Computed values

- trigonal ordered Rb$_{0.5}$Na$_{0.5}$CdSb in P$\bar{3}$m1: r2SCAN+rVV10 number of electrons in occupied 4p states per Rb atom 6.0, mean energy of the filled rubidium 4p states measured from the valence band edge -11.80 eV, number of electrons in occupied 4d states per Cd atom 10, mean energy of the filled cadmium 4d states measured from the valence band edge -9.08 eV, number of electrons in occupied 5s states per Sb atom 1.8, mean energy of the filled antimony 5s states measured from the valence band edge -8.96 eV
- monoclinic HfSnS$_{4}$ in P2/m, T/K = 300: r2SCAN+rVV10 frequency at 50% cumulative lattice thermal conductivity 36 cm^-1, frequency at 90% cumulative lattice thermal conductivity 108 cm^-1